{"compound": "NbIr2", "space_group": "I4_1/amd", "method": "r2SCAN meta-GGA", "shear modulus [GPa]": 147, "Young's modulus [GPa]": 381, "Poisson ratio": 0.29, "density [g/cm³]": 17.3, "hydrostatic bulk modulus [GPa]": 309, "universal anisotropy index": 0.10}